Computed values

## monoclinic Ti2ZrSrO7 in C2, monoclinic
optB88-vdW results
cell volume V: 327.5 Å³
number of atoms in the cell: 22

## LaCeCu2Bi2Sb2 in P4mm
r²SCAN+rVV10 results
cell volume V (8 atoms): 201.8 Å³
volume per atom: 25.22 Å³

## tetragonal AuMoV2 in P4/mmm, tetragonal
DFT (PBEsol) results
cell volume V: 58.19 Å³
number of atoms in the cell: 4

## hexagonal close-packed elemental silver
DFT (LDA) results
cell volume V (2 atoms): 32.13 Å³

## orthorhombic PtHo in Cmcm, orthorhombic
DFT (r2SCAN) results
cell volume V: 172.6 Å³
number of formula units Z: 4

## cubic Hg4Te3S in P-43m, cubic
hybrid DFT (HSE06) results
cell volume V: 263.2 Å³
number of formula units Z: 1

## LaRu2SiP in Fmm2
DFT (r2SCAN) results
cell volume V (Z = 4): 348.4 Å³

## orthorhombic TaZrGe2 in Pmm2, orthorhombic
DFT (PBE) results
cell volume V: 73.54 Å³
number of atoms in the cell: 4

## monoclinic C13H11N7O3 in P2/c, monoclinic
r²SCAN+rVV10 results
cell volume V: 667.1 Å³
number of atoms in the cell: 68
volume per atom: 9.810 Å³

## TiRhGa in P63/mmc
PBEsol+SOC results
cell volume V (Z = 2): 85.53 Å³
volume per atom: 14.25 Å³

## trigonal H2Mg2O3 in P-3m1, trigonal
r²SCAN+D3(BJ) results
cell volume V: 58.38 Å³
number of formula units Z: 1

## beta-nickel monoaluminide
LAK results
cell volume V (Z = 1): 24.19 Å³

## B2 iron monosilicide
N12-SX results
cell volume V: 20.09 Å³
number of atoms in the cell: 2

## orthorhombic Ag2SiTe3 in Imm2, orthorhombic
PET-OMat-S (machine-learned potential) results
cell volume V: 375.9 Å³
number of atoms in the cell: 12

## orthorhombic Ni3Sr3Si7 in Amm2, orthorhombic
DFT (r2SCAN) results
cell volume V (26 atoms): 461.8 Å³
volume per atom: 17.76 Å³

## orthorhombic Al4ScN5 in Imm2, orthorhombic
hybrid DFT (HSE06) results
cell volume V (20 atoms): 222.6 Å³
volume per atom: 11.13 Å³

## rhombohedral PaNaO3 in R-3c, rhombohedral
r²SCAN+rVV10 results
cell volume V (hexagonal axes, Z = 6): 439.5 Å³
volume per atom: 14.65 Å³

## MoWAl in Cmcm
PET-OMat-S (machine-learned potential) results
cell volume V: 188.1 Å³
number of formula units Z: 4

## Nb6CN5 in Amm2
DFT (PBEsol) results
cell volume V (Z = 2): 272.5 Å³

## B1 magnesia
DFT (LDA) results
cell volume V: 73.34 Å³
number of formula units Z: 4

## orthorhombic BeB2C2 in Pmmn, orthorhombic
DFT (r2SCAN) results
cell volume V (Z = 4): 155.6 Å³

## TaNb6Au in Pm-3
DFT (r2SCAN) results
cell volume V (8 atoms): 144.7 Å³

## CuMg31V15WO72 in P3
DFT (r2SCAN) results
cell volume V: 1195 Å³
number of formula units Z: 1
volume per atom: 9.960 Å³

## hexagonal molybdenum diboride in P63/mmc, hexagonal
SevenNet-0 (machine-learned potential) results
cell volume V: 111.0 Å³
number of formula units Z: 4